AlInPAs [R3m]
functional: SevenNet-l3i5 (machine-learned potential)
unit-cell volume (hexagonal axes): 602.6 Å³
number of formula units Z: 6

GaAgSe$_{2}$ [P$\bar{4}$m2]
functional: BEEF-vdW
conventional cell volume (Z = 1): 105.8 Å³

CrMo$_{4}$V$_{8}$ [C2/m]
functional: r2SCAN
cell volume V: 357.8 Å³
number of formula units Z: 2

Zr4Ni [I4/m]
functional: PBEsol
volume of the unit cell: 195.9 Å³
number of atoms in the cell: 10

SrCaSe4 [C2]
functional: LDA
cell volume V: 305.3 Å³
number of formula units Z: 2

La4Ir4Ge3 [C2/c]
functional: r2SCAN
unit cell volume (44 atoms): 956.6 Å³

Ta$_{2}$Si$_{3}$C$_{5}$ [P3m1]
functional: OFR2
unit cell volume (10 atoms): 119.4 Å³
volume per atom: 11.94 Å³

IrSr$_{2}$ [I4/mcm]
functional: PBEsol
volume of the conventional unit cell: 343.8 Å³
number of atoms in the cell: 12

TlCuAuLi [F$\bar{4}$3m]
functional: PET-OMat-S (machine-learned potential)
volume of the conventional unit cell (16 atoms): 269.6 Å³
volume per atom: 16.85 Å³

G-phase Ni$_{16}$Ti$_{6}$Ge$_{7}$
functional: r2SCAN
conventional cell volume: 1438 Å³
number of formula units Z: 4

Mg3MnSn2Br18 [P-1]
functional: MACE-MPA-0 (machine-learned potential)
volume of the conventional unit cell (24 atoms): 708.2 Å³

Mg6SiO8 [Fm-3m]
functional: PET-OMat-S (machine-learned potential)
unit cell volume: 594.5 Å³
number of formula units Z: 4
volume per atom: 9.909 Å³

SnZrSe$_{4}$ [Cmmm]
functional: PBEsol
cell volume V: 317.3 Å³
number of atoms in the cell: 12
volume per atom: 26.44 Å³

Mn$_{3}$Cs$_{4}$F$_{12}$ [Cmmm]
functional: r2SCAN+U
volume of the unit cell: 668.8 Å³
number of atoms in the cell: 38

BaNb$_{2}$O$_{11}$P$_{2}$ [R$\bar{3}$c]
functional: HSE06
unit cell volume (hexagonal axes, 96 atoms): 1353 Å³

AlMgYLa [P4mm]
functional: PET-OMat-S (machine-learned potential)
unit cell volume (4 atoms): 109.2 Å³

WCrO$_{5}$ [P4/n]
functional: r2SCAN+U
volume of the conventional unit cell (Z = 2): 177.4 Å³
volume per atom: 12.67 Å³

PtCuFe$_{2}$ [P4/mmm]
functional: r2SCAN
unit-cell volume (4 atoms): 51.33 Å³

KTlS [P3m1]
functional: r2SCAN
conventional cell volume (3 atoms): 96.10 Å³

ordered VW$_{0.5}$Mo$_{1.5}$ [Cmmm]
functional: r2SCAN
cell volume V: 178.1 Å³
number of atoms in the cell: 12
volume per atom: 14.84 Å³

AgCuSiSe$_{3}$ [P1]
functional: PBEsol
cell volume V (Z = 1): 133.1 Å³

KSiH3 [R3m]
functional: r2SCAN
cell volume (hexagonal axes): 276.6 Å³
number of formula units Z: 3

In$_{3}$CuAgLa [P$\bar{6}$m2]
functional: PBEsol
conventional cell volume (6 atoms): 131.9 Å³
volume per atom: 21.98 Å³

AlScSiO$_{5}$ [P$\bar{1}$]
functional: r2SCAN
unit cell volume (Z = 10): 864.8 Å³